crystal	symmetry	system	theory	remark	net moment [μB/atom]	experimental value
Sn4PS2Cl	C2, No. 5	-	r²SCAN+rVV10	-	0.00	-
TaVO4	C2/m, No. 12	-	r²SCAN+U	-	0.00	-
SrPd5Sn3	Pnma, No. 62	-	PBEsol	-	0.00	-
Mn2B2Al MAB phase	-	-	r2SCAN	-	0.18	-
Ba4TiRe2O12	R-3m	-	r²SCAN+U	-	0.11	-
Mn3Ge2	R-3m, No. 166	-	r2SCAN	-	0.00	-
CsK2PuCl5	Immm, No. 71	-	r²SCAN+rVV10	-	0.67	-
KYFeCl6	P312, No. 149	-	LDA	-	0.44	-
IrV2O5	C2/c, No. 15	-	r²SCAN+U	-	0.38	-
CoPd	Pmma	+1.5% biaxial strain in the (001) plane	MS2	-	1.14	unstrained CoPd (Fm-3m): saturation moment per atom 1.16 μB (extrapolated to 0 K and infinite field, magnetic induction)
FeSnPb2O6	R-3, No. 148	ordered, space group R-3, 100% unlike pairs	r²SCAN+rVV10	-	0.40	-
YV4Cu3O12	Im-3	-	r2SCAN	-	0.10	-
Ti4Pd5Zn	P4/mmm	-	r2SCAN	-	0.00	-
Ag3GeCl2F6	C2/m, No. 12	-	r2SCAN	-	0.08	-
Ca2Cr2O7	P-1, No. 2	-	r²SCAN+U	-	0.18	-
ZnIn2As2I2	Pmn21, No. 31	-	r²SCAN+rVV10	-	0.00	-
Ti2Pd3	Cmcm, No. 63	-	r2SCAN	-	0.00	-
TaFePd6	P4/mmm	-	r2SCAN	-	0.50	-
RaNiF4	Cmc21, No. 36	-	r²SCAN+U	-	0.00	-
Rb2NaNiCl6	P-3m1, No. 164	-	r²SCAN+U+rVV10	-	0.10	-
Fe2RuCo3Ga6	C2/m	-	r²SCAN+rVV10	doubtful	0.23	-
YFe2Ge2	I4/mmm, No. 139	at the lattice parameters of YPt2Ge2	vdW-DF-cx	-	0.69	-
gamma-MoNi3	-	-	r²SCAN+rVV10	-	0.00	-
cerium monoxide	Fm-3m, No. 225	-	r2SCAN	-	0.00	-
CaYSe2	P4/mmm, No. 123	-	r2SCAN	-	0.00	-
Sr7Cu4Tc6O21	P2/c, No. 13	-	r²SCAN+U	-	0.00	-
K16LiV8Mn7H48	P-3m1	-	r²SCAN+rVV10	-	0.17	-
iron diboride	P6/mmm, No. 191	-	PBEsol+SOC	-	0.21	-
Hf6Rh7Al16	Fm-3m, No. 225	-	r2SCAN	-	0.00	-
K5(CN2)3	Im-3m, No. 229	-	r2SCAN	-	0.07	-
Rb2Ag2NpS4	C2/m, No. 12	-	r²SCAN+rVV10	-	0.00	-
VMnFe6	Pm-3, No. 200	-	r2SCAN	-	1.40	-